Computed values

Compound & Symmetry & Functional & Result \\
\hline
C₂₆H₃₈N₄O₈P₂ & P-1 & r2SCAN+rVV10 & electron occupation of the 2p subshell per oxygen atom 5.0; oxygen 2p band centre (filled states only, valence band top at zero) -3.50 eV; electron occupation of the 2p subshell per nitrogen atom 3.2; nitrogen 2p band centre (filled states only, valence band top at zero) -5.88 eV \\
Ca1 Cu1 Sn3 & Cmmm & r2SCAN & electron occupation of the 3d subshell per copper atom 9.7; occupied Cu 3d band centre relative to EF -3.87 eV; electron occupation of the 5s subshell per tin atom 1.5; occupied Sn 5s band centre relative to EF -7.68 eV; electron occupation of the 5p subshell per tin atom 3.0; occupied Sn 5p band centre relative to EF -3.08 eV \\
Cs2 Ir1 K2 O6 & C2/m & r2SCAN & electron occupation of the 5p subshell per cesium atom 5.9; cesium 5p band centre (filled states only, valence band top at zero) -8.25 eV; electron occupation of the 3p subshell per potassium atom 5.9; potassium 3p band centre (filled states only, valence band top at zero) -12.77 eV; electron occupation of the 5d subshell per iridium atom 5.7; iridium 5d band centre (filled states only, valence band top at zero) -6.17 eV \\
Hf6 Ni2 S1 & C2/m & r2SCAN & electron occupation of the 5d subshell per hafnium atom 3.1; occupied Hf 5d band centre relative to EF -2.08 eV; electron occupation of the 3d subshell per nickel atom 8.8; occupied Ni 3d band centre relative to EF -2.64 eV; electron occupation of the 3p subshell per sulfur atom 4.4; occupied S 3p band centre relative to EF -6.27 eV \\
Fe1 Ga3 Sc2 & P6₃/mmc & r2SCAN & electron occupation of the 3d subshell per scandium atom 1.9; occupied Sc 3d band centre relative to EF -1.75 eV; electron occupation of the 3d subshell per iron atom 6.7; occupied Fe 3d band centre relative to EF -2.45 eV; electron occupation of the 4s subshell per gallium atom 1.1; occupied Ga 4s band centre relative to EF -7.00 eV \\
Ag1 Al1 Y1 Zn1 & F-43m & r2SCAN & electron occupation of the 3p subshell per aluminum atom 2.8; occupied Al 3p band centre relative to EF -3.02 eV \\
V2Rh5Ir & Amm2 & r2SCAN & electron occupation of the 3d subshell per vanadium atom 3.8; occupied V 3d band centre relative to EF -2.27 eV; electron occupation of the 4d subshell per rhodium atom 8.2; occupied Rh 4d band centre relative to EF -3.28 eV; electron occupation of the 5d subshell per iridium atom 7.8; occupied Ir 5d band centre relative to EF -3.64 eV \\
F1 K3 Po1 & Pm-3m & r2SCAN+rVV10 & electron occupation of the 3p subshell per potassium atom 6.0; potassium 3p band centre (filled states only, valence band top at zero) -13.76 eV; electron occupation of the 6p subshell per polonium atom 5.3; polonium 6p band centre (filled states only, valence band top at zero) -0.57 eV; electron occupation of the 2p subshell per fluorine atom 5.8; fluorine 2p band centre (filled states only, valence band top at zero) -4.24 eV \\
Na4HgTl3 & P-4m2 & r2SCAN & electron occupation of the 5d subshell per mercury atom 9.9; occupied Hg 5d band centre relative to EF -7.46 eV; electron occupation of the 6s subshell per thallium atom 1.6; occupied Tl 6s band centre relative to EF -6.49 eV; electron occupation of the 6p subshell per thallium atom 2.4; occupied Tl 6p band centre relative to EF -2.03 eV \\
Rh9 Sc1 Zr2 & P4/mmm & r2SCAN & electron occupation of the 3d subshell per scandium atom 1.8; occupied Sc 3d band centre relative to EF -2.49 eV; electron occupation of the 4d subshell per zirconium atom 2.9; occupied Zr 4d band centre relative to EF -2.97 eV; electron occupation of the 4d subshell per rhodium atom 8.3; occupied Rh 4d band centre relative to EF -2.59 eV \\
Rh2 Ru1 Ta1 & P4/mmm & r2SCAN & electron occupation of the 5d subshell per tantalum atom 3.7; occupied Ta 5d band centre relative to EF -3.08 eV; electron occupation of the 4d subshell per ruthenium atom 7.3; occupied Ru 4d band centre relative to EF -2.56 eV; electron occupation of the 4d subshell per rhodium atom 8.2; occupied Rh 4d band centre relative to EF -3.03 eV \\
As5 Ba8 H1 & I-4 & r2SCAN+rVV10 & electron occupation of the 5p subshell per barium atom 6.0; barium 5p band centre (filled states only, valence band top at zero) -13.17 eV; electron occupation of the 4s subshell per arsenic atom 1.8; arsenic 4s band centre (filled states only, valence band top at zero) -8.73 eV; electron occupation of the 4p subshell per arsenic atom 5.0; arsenic 4p band centre (filled states only, valence band top at zero) -0.81 eV \\
In1 Nb12 Sn3 & Pmmm & r2SCAN & electron occupation of the 5s subshell per tin atom 1.2; occupied Sn 5s band centre relative to EF -8.32 eV; electron occupation of the 5p subshell per tin atom 2.8; occupied Sn 5p band centre relative to EF -3.18 eV \\
Ba1 Ca1 I6 In2 & R3 & r2SCAN+rVV10 & electron occupation of the 5p subshell per barium atom 6.0; barium 5p band centre (filled states only, valence band top at zero) -13.22 eV; electron occupation of the 5s subshell per indium atom 2.0; indium 5s band centre (filled states only, valence band top at zero) -2.77 eV; electron occupation of the 5p subshell per indium atom 1.0; electron occupation of the 5p subshell per iodine atom 5.6 \\
Sc6As2SeS3 & C2/m & r2SCAN & electron occupation of the 3d subshell per scandium atom 1.9; occupied Sc 3d band centre relative to EF -3.45 eV; electron occupation of the 4s subshell per arsenic atom 1.6; occupied As 4s band centre relative to EF -11.69 eV; electron occupation of the 4p subshell per arsenic atom 4.1; occupied As 4p band centre relative to EF -3.47 eV \\
Cu1 Ni3 Si4 Y2 & P-4m2 & r2SCAN & electron occupation of the 3p subshell per silicon atom 3.1; occupied Si 3p band centre relative to EF -3.62 eV \\
C1 Ir1 Zr3 & Cmcm & r2SCAN & electron occupation of the 4d subshell per zirconium atom 2.9; occupied Zr 4d band centre relative to EF -2.30 eV; electron occupation of the 5d subshell per iridium atom 7.9; occupied Ir 5d band centre relative to EF -3.04 eV; electron occupation of the 2p subshell per carbon atom 3.3; occupied C 2p band centre relative to EF -2.88 eV \\
O8 Se3 Zn2 & C2/c & r2SCAN & electron occupation of the 3d subshell per zinc atom 9.9; zinc 3d band centre (filled states only, valence band top at zero) -4.02 eV; electron occupation of the 4p subshell per selenium atom 2.1; selenium 4p band centre (filled states only, valence band top at zero) -4.64 eV; electron occupation of the 2p subshell per oxygen atom 5.0; oxygen 2p band centre (filled states only, valence band top at zero) -2.70 eV \\
Cl6 K3 Mg1 Na1 & R-3c & r2SCAN+rVV10 & electron occupation of the 3p subshell per potassium atom 6.0; potassium 3p band centre (filled states only, valence band top at zero) -11.01 eV; electron occupation of the 3p subshell per chlorine atom 5.8; chlorine 3p band centre (filled states only, valence band top at zero) -0.93 eV \\
Al2 Au6 Pd1 & C2/m & r2SCAN & electron occupation of the 4d subshell per palladium atom 9.4; occupied Pd 4d band centre relative to EF -3.30 eV; electron occupation of the 5d subshell per gold atom 9.7; occupied Au 5d band centre relative to EF -4.94 eV; electron occupation of the 3p subshell per aluminum atom 2.3; occupied Al 3p band centre relative to EF -4.71 eV \\
In1 La2 Sn2 & P4/mbm & r2SCAN & electron occupation of the 5d subshell per lanthanum atom 2.1; occupied La 5d band centre relative to EF -1.97 eV; electron occupation of the 4f subshell per lanthanum atom 0.1; occupied La 4f band centre relative to EF -1.37 eV; electron occupation of the 5s subshell per indium atom 1.3; occupied In 5s band centre relative to EF -5.19 eV \\
Al1 Au5 In4 & P1 & r2SCAN & electron occupation of the 5d subshell per gold atom 9.6; occupied Au 5d band centre relative to EF -4.98 eV; electron occupation of the 5s subshell per indium atom 1.3; occupied In 5s band centre relative to EF -5.28 eV; electron occupation of the 5p subshell per indium atom 2.0; occupied In 5p band centre relative to EF -3.73 eV \\
Cl6 Hg1 Rb1 Rh1 & P312 & r2SCAN+rVV10 & electron occupation of the 4p subshell per rubidium atom 6.0; rubidium 4p band centre (filled states only, valence band top at zero) -9.39 eV; electron occupation of the 5d subshell per mercury atom 10; mercury 5d band centre (filled states only, valence band top at zero) -5.47 eV; electron occupation of the 4d subshell per rhodium atom 7.6; rhodium 4d band centre (filled states only, valence band top at zero) -2.00 eV \\
Ac1 K2 La1 Te4 & P2/m & r2SCAN+rVV10 & electron occupation of the 3p subshell per potassium atom 6.0; potassium 3p band centre (filled states only, valence band top at zero) -13.29 eV; electron occupation of the 5d subshell per lanthanum atom 1.8; electron occupation of the 4f subshell per lanthanum atom 0.2; lanthanum 4f band centre (filled states only, valence band top at zero) -0.63 eV; electron occupation of the 6d subshell per actinium atom 1.9 \\
Ba2AuSb2 & C2/m & r2SCAN+rVV10 & electron occupation of the 5p subshell per antimony atom 4.4; occupied Sb 5p band centre relative to EF -2.44 eV \\
I5 In2 Tl3 & C2/m & r2SCAN+rVV10 & electron occupation of the 5p subshell per iodine atom 5.2; iodine 5p band centre (filled states only, valence band top at zero) -2.38 eV \\
YNiCuSn2 & I-4m2 & r2SCAN & electron occupation of the 5s subshell per tin atom 1.4; occupied Sn 5s band centre relative to EF -8.10 eV; electron occupation of the 5p subshell per tin atom 3.1; occupied Sn 5p band centre relative to EF -3.22 eV \\
Al1 Mn2 Zr1 & Fm-3m & r2SCAN & electron occupation of the 3d subshell per manganese atom 5.7; occupied Mn 3d band centre relative to EF -2.46 eV; electron occupation of the 4d subshell per zirconium atom 3.4; occupied Zr 4d band centre relative to EF -1.91 eV; electron occupation of the 3p subshell per aluminum atom 2.7; occupied Al 3p band centre relative to EF -2.74 eV \\
Mg4AuBi & Pmc21 & r2SCAN & electron occupation of the 5d subshell per gold atom 9.8; occupied Au 5d band centre relative to EF -5.39 eV; electron occupation of the 6s subshell per bismuth atom 1.9; occupied Bi 6s band centre relative to EF -11.50 eV; electron occupation of the 6p subshell per bismuth atom 4.8; occupied Bi 6p band centre relative to EF -3.01 eV \\
Ca4RhCu3 & Pmm2 & r2SCAN & electron occupation of the 4d subshell per rhodium atom 9.0; occupied Rh 4d band centre relative to EF -1.71 eV; electron occupation of the 3d subshell per copper atom 9.9; occupied Cu 3d band centre relative to EF -3.00 eV \\
C₁₆H₁₃BrOS & Cc & r2SCAN+rVV10 & electron occupation of the 3p subshell per sulfur atom 3.8; sulfur 3p band centre (filled states only, valence band top at zero) -3.07 eV; electron occupation of the 4p subshell per bromine atom 5.0; bromine 4p band centre (filled states only, valence band top at zero) -3.18 eV \\
Ba4 O12 Pa3 V1 & Im-3m & r2SCAN & electron occupation of the 5p subshell per barium atom 5.9; occupied Ba 5p band centre relative to EF -15.22 eV; electron occupation of the 6d subshell per protactinium atom 1.6; occupied Pa 6d band centre relative to EF -6.63 eV; electron occupation of the 5f subshell per protactinium atom 1.8; occupied Pa 5f band centre relative to EF -4.25 eV \\